HSE06, as a correction to r²SCAN run on (100)-oriented Cs₄Be₃As₂S₂ surface [Cccm] finished: E_vac − E_VBM (HSE06) = 1.41 eV, surface EA (HSE06) = -0.61 eV
DFT-r2SCAN run on α-Al₂O₃ [R3̄c], Zr-on-Al substitution neighboring a Zr-on-Al substitution finished: lowest energy found at a separation of 3.85 Å relative to the nearest-neighbor pair (charge state +2) = 0.24 eV
r²SCAN+rVV10 run on CaSn2N2 [R-3m] finished: vib. free energy (50 K) = 49 meV per atom, vib. free energy (100 K) = 46 meV per atom, vib. free energy (200 K) = 33 meV per atom, vib. free energy (298 K) = 10 meV per atom, vib. free energy (600 K) = -98 meV per atom, vib. free energy (1000 K) = -298 meV per atom
DFT-HSE06 run on AgCd₂GaTe₄ [I4̄2m], +0.5% (001) biaxial strain finished: lattice parameter a = 6.508 Å, length of lattice vector c = 12.55 Å, density = 5.704 g cm⁻³, mean nearest-neighbor separation = 2.716 Å, shortest Ag–X distance (X in the first shell) = 2.830 Å, distance from Ag to its farthest first-shell neighbor = 2.830 Å
r²SCAN shifted to the HSE06 gap run on TlTaO₄ [P2/c] finished: index of refraction along b at a wavelength of 589 nm = 2.25, refractive index n for 589 nm light polarised at 8° to the c axis = 2.29, RI at 589 nm (almost normal to the bc plane) = 2.38
DFT-r2SCAN run on Ga₂AlAsS₃ [Cm] finished: lattice parameter a = 12.80 Å, cell length b = 3.770 Å, length of lattice vector c = 6.624 Å, density = 3.554 g cm⁻³, mean nearest-neighbor separation = 2.277 Å, β (conventional cell) = 99.33 °
r²SCAN+U run on CoIn2SnO6 [R3], at 300 K finished: phonon frequency below which 50% of the heat is carried for a grain size of 100 nm = 81 cm⁻¹, phonon frequency below which 90% of the heat is carried for a grain size of 100 nm = 193 cm⁻¹
DFT-r2SCAN run on Ca₂NbO₃N [Cmc2₁] finished: Raman shift of the strongest line = 381 cm⁻¹, area percentage of the strongest Raman peak = 23, Raman scattering efficiency of the most intense mode = 440 ×10⁻⁹ per cm per sr, differential Raman cross section per unit volume summed over all lines = 1900 ×10⁻⁹ per cm per sr, mean ε∞ = 4.46
r²SCAN+U run on Sr₃NbV₂O₉ [P2] finished: occupation n_4d per Nb atom = 2.6, occupied Nb 4d band center relative to the valence band maximum = -5.54 eV, occupation n_3d per V atom = 3.1, occupied V 3d band center relative to the valence band maximum = -3.31 eV, occupation n_2p per O atom = 5.1, occupied O 2p band center relative to the valence band maximum = -4.07 eV
r²SCAN+U run on RbTl₂WF₆ [C2/m] finished: average Bader volume of Rb = 25.3 Å^3, average Bader volume of Tl = 31.0 Å^3, average Bader volume of W = 13.8 Å^3, average Bader volume of F = 15.6 Å^3
DFT-r2SCAN run on YBi₂O₄Se [P4/mmm] finished: magnitude of the spin contribution to the selenium magnetic moment in the presence of SOC = 0.69 μ_B
DFT-HSE06 run on Ga₂AlBSb₄ [P3m1], -2% (0001) biaxial strain finished: mean atomic volume = 25.3 Å^3/atom